TaWGe2Si2 (C2/m) by DFT (PBEsol) => bulk modulus B 194 GPa
LiTaSe$_{3}$ (R3c, #161) by DFT (PBEsol) => bulk modulus B 52 GPa